With HSE06, we obtain for AgYTe$_{2}$ (space group #113) a net moment of 0.00 μB per formula unit.
Calculations on MnCoPd$_{3}$Cu$_{3}$ (space group #115) with GGA-PBEsol (remark: another spin order may be lower) yield a magnetic moment per formula unit of 6.56 μB.